{"compound": "Na4SiSe4", "space_group": "Pnma", "method": "r2SCAN+rVV10", "E above hull [meV per atom]": 14, "cohesive energy E_c [eV per atom]": 3.36, "D_calc [g/cc]": 3.17}
{"compound": "tetragonal MoO2(001)/rhombohedral CdCN2(01-12) interface", "method": "r2SCAN+rVV10", "remark": "this method failed a lab check: work of separation", "work per unit area to separate the interface into two free surfaces [J m-2]": 1.08}